DFT results

r2SCAN run on Zr₃Pt₂AuAl₃ (P6̄2m, no. 189) finished: interband ε2 (3 eV) = 14, interband ε2 (5 eV) = 10
r2SCAN run on Mn₂NiPd₅ (I4/mmm, no. 139) finished: interband ε2 (3 eV) = 13, interband ε2 (5 eV) = 5.4